## K3Na2TlF9 (P-3m1, trigonal)
r2SCAN meta-GGA results
cell volume V (15 atoms): 244.5 Å³

## Cu3Si2Te2O13 (P2/m, monoclinic)
r²SCAN+D4 results
volume of the unit cell (Z = 1): 330.2 Å³

## aluminum nitride (AlN) (P42/mnm, tetragonal)
r²SCAN+D3(BJ) results
unit-cell volume (8 atoms): 85.68 Å³

## Ti3SnN (Cmcm, orthorhombic)
DFT (PBEsol) results
unit cell volume: 292.4 Å³
number of formula units Z: 4